DFT results

formula & space group & method & ρ × λ (worst axis) [×10⁻¹⁶ Ω m²] \\
\hline
Sc2MgHf2 & R-3m & r2SCAN & 205 \\